Calculated properties

Ca2SnN2 [C2/m]
functional: GGA-PBEsol
⟨d$_{NN}$⟩ (Sn site, 3-fold coordination): 2.213 Å